Within DFT (r2SCAN), La2Ni2Ga3 (space group C2/m) is found to have an E_hull of 78 meV/atom, an E_coh of 4.24 eV atom⁻¹, a total density of states (TDOS) at EF of 0.66 per eV per atom, a band value of the electronic specific heat coefficient of 10.92 mJ/(mol K²) and a volumetric mass density of 7.43 g/cm^3. Within PBEsol+DMFT, BaRh3Sn2 (space group P6/mmm) (-2% biaxial strain in the (11-20) plane) is found to have an electronic specific-heat coefficient γ of 6.096 mJ/(mol K²). Within DFT (r2SCAN), HfZr6Zn (space group Pm-3) is found to have an E_hull of 117 meV/atom, an E_coh of 5.22 eV atom⁻¹, a total density of states (TDOS) at EF of 1.37 per eV per atom, a band value of the electronic specific heat coefficient of 25.92 mJ/(mol K²), a volumetric mass density of 7.51 g/cm^3 and a DFT+SOC formation energy of 0.022 eV atom⁻¹. Fe2MoAl (space group Fm-3m) was studied in r2SCAN, quasi-harmonic to first order, at constant pressure, with the electrons' part, if any, where its heat capacity at constant pressure at 300 K (r2SCAN) equals 93.2 J/(mol K). Y5Fe2Cu (space group I4/mcm) was studied in DFT (r2SCAN), where its E_hull equals 104 meV/atom, its E_coh equals 4.19 eV atom⁻¹, its total density of states (TDOS) at EF equals 0.84 per eV per atom, its band value of the electronic specific heat coefficient equals 15.92 mJ/(mol K²) and its volumetric mass density equals 5.26 g/cm^3. Within r2SCAN+rVV10, TlDyS2 (space group R-3m) is found to have a S_vib(50 K) of 31.6 J/(mol K), a S_vib(100 K) of 68.8 J/(mol K), a S_vib(200 K) of 124.0 J/(mol K), a S_vib(298 K) of 160.8 J/(mol K), a S_vib(600 K) of 228.4 J/(mol K) and a S_vib(1000 K) of 279.2 J/(mol K). Within DFT (r2SCAN), YbMg2Cu9 (space group P6_3/mmc) is found to have an E_hull of 0.0 meV/atom, an E_coh of 3.53 eV atom⁻¹, a total density of states (TDOS) at EF of 0.42 per eV per atom, a band value of the electronic specific heat coefficient of 11.8 mJ/(mol K²), a volumetric mass density of 7.73 g/cm^3 and a DFT+SOC formation energy of -0.160 eV atom⁻¹. MnIrZn2 (space group P4/mmm) was studied in DFT (r2SCAN), where its E_hull equals 33 meV/atom, its E_coh equals 3.61 eV atom⁻¹, its total density of states (TDOS) at EF equals 0.43 per eV per atom, its band value of the electronic specific heat coefficient equals 4.04 mJ/(mol K²), its volumetric mass density equals 11.38 g/cm^3 and its DFT+SOC formation energy equals -0.275 eV atom⁻¹. Sr2CaSnO (space group P4/mmm) was studied in r2SCAN+rVV10, where its E_hull equals 23 meV/atom, its E_coh equals 4.24 eV atom⁻¹, its total density of states (TDOS) at EF equals 0.007 per eV per atom, its band value of the electronic specific heat coefficient equals 0.075 mJ/(mol K²), its volumetric mass density equals 4.59 g/cm^3 and its DFT+SOC formation energy equals -1.756 eV atom⁻¹. Within DFT (r2SCAN), BaScOsO6 (space group P312) is found to have an E_hull of 53 meV/atom, an E_coh of 5.80 eV atom⁻¹, a total density of states (TDOS) at EF of 0.34 per eV per atom, a band value of the electronic specific heat coefficient of 7.11 mJ/(mol K²), a volumetric mass density of 5.58 g/cm^3 and a DFT+SOC formation energy of -2.338 eV atom⁻¹. CuAl2S4 (space group I-42m) was studied in DFT (r2SCAN), where its E_hull equals 75 meV/atom, its E_coh equals 4.20 eV atom⁻¹, its total density of states (TDOS) at EF equals 0.43 per eV per atom, its band value of the electronic specific heat coefficient equals 7.07 mJ/(mol K²) and its volumetric mass density equals 2.88 g/cm^3. Ba2SrIn2As4 (space group C2/m) was studied in r2SCAN+rVV10, where its S_vib(50 K) equals 62.1 J/(mol K), its S_vib(100 K) equals 162.0 J/(mol K), its S_vib(200 K) equals 297.9 J/(mol K), its S_vib(298 K) equals 383.4 J/(mol K), its S_vib(600 K) equals 538.2 J/(mol K) and its S_vib(1000 K) equals 652.5 J/(mol K).